First-principles data

Task: estimate the DFT-r2SCAN result for BO$_{3}$Pu (P2$_{1}$/m).
Answer: E$_{hull}$ 32 meV/atom, E$_{coh}$ per atom 6.70 eV/atom, theoretical density 8.28 g/cc and E$_{form}$ (SOC) -3.090 eV/atom

Task: estimate the DFT-r2SCAN result for Ge$_{5}$Nb$_{4}$Pt$_{5}$ (I$\bar{4}$).
Answer: E$_{hull}$ 2 meV/atom, E$_{coh}$ per atom 5.82 eV/atom, theoretical density 10.5 g/cc and E$_{form}$ (SOC) -0.564 eV/atom

Task: estimate the DFT-r2SCAN result for EuNa$_{5}$P$_{4}$Ta (Cc).
Answer: E$_{hull}$ 0.0 meV/atom, E$_{coh}$ per atom 3.43 eV/atom, theoretical density 3.52 g/cc and E$_{form}$ (SOC) -0.786 eV/atom

Q: What does DFT-r2SCAN give for Na2PbMgF6 (R3)?
A: The E$_{hull}$ is 58 meV/atom, the E$_{coh}$ per atom is 4.25 eV/atom, the theoretical density is 4.62 g/cc and the E$_{form}$ (SOC) is -3.019 eV/atom.

Task: estimate the r2SCAN+rVV10 result for CdCu$_{2}$GeSeTe$_{3}$ (Cm).
Answer: E$_{hull}$ 25 meV/atom, E$_{coh}$ per atom 3.22 eV/atom, theoretical density 6.00 g/cc and E$_{form}$ (SOC) -0.236 eV/atom

Q: What does r2SCAN+rVV10 give for C$_{12}$H$_{6}$Br$_{4}$ (C2/c)?
A: The E$_{hull}$ is 190 meV/atom, the E$_{coh}$ per atom is 5.05 eV/atom and the theoretical density is 2.51 g/cc.

Task: estimate the r2SCAN+U+rVV10 result for Cl$_{8}$Ge$_{3}$Mn (P1).
Answer: E$_{hull}$ 47 meV/atom and theoretical density 2.98 g/cc

Task: estimate the r2SCAN+rVV10 result for Bi$_{6}$O$_{12}$Te (R$\bar{3}$).
Answer: E$_{hull}$ 17 meV/atom, E$_{coh}$ per atom 4.08 eV/atom, theoretical density 8.96 g/cc and E$_{form}$ (SOC) -1.192 eV/atom